Calculated properties

At the r2SCAN meta-GGA level, Mg3ZrPd4 [P4/mmm] shows a DOS at the Fermi level of 0.54 per eV per atom. At the MACE-MPA-0 (machine-learned potential) level, Zr2Si [I4/mcm] (+0.75% uniaxial strain along [001]) shows an E(ε) − E(0) of 0.531 meV atom⁻¹ and a σ_uniaxial (tensile > 0) of 1.165 GPa. According to r2SCAN+rVV10, Cu2SnCl6 [R-3] has a monolayer thickness between outermost atomic centers of 2.86 Å, a strain ε of the layer when freed from the bulk of 0.4 %, an interlayer distance in the bulk crystal of 5.85 Å and a min. interlayer contact length of 3.63 Å. According to r2SCAN+U, In3CrO6 [R-3] has a mean Bader basin volume V_Bader of In of 12.2 Å^3, a mean Bader basin volume V_Bader of Cr of 7.8 Å^3 and a mean Bader basin volume V_Bader of O of 13.0 Å^3.